At the optB86b-vdW level, Ta<sub>2</sub>Al<sub>5</sub>Co (space group #65) (remark: not the ground state; doubtful: it includes the strain energy of another functional's geometry) shows an excess enthalpy over a mechanical mixture of I4/mmm TaAl<sub>3</sub> and I4/mmm TaCo<sub>3</sub> of 123.0 meV atom⁻¹.